Calculated properties

Task: estimate the r2SCAN result for Ga1 Mg14 Zn1 (Amm2).
Answer: plasma energy 5.70 eV, rms Fermi velocity ⟨v_F²⟩^(1/2) 8.68 ×10⁵ m/s, resistivity–mean free path product (ρλ) 13.9 ×10⁻¹⁶ Ω m², ωp,min 5.61 eV, maximum plasma energy ħω_p 5.83 eV and electrical resistivity times electron mean free path (ρ·λ) for transport along the best axis 13.2 ×10⁻¹⁶ Ω m²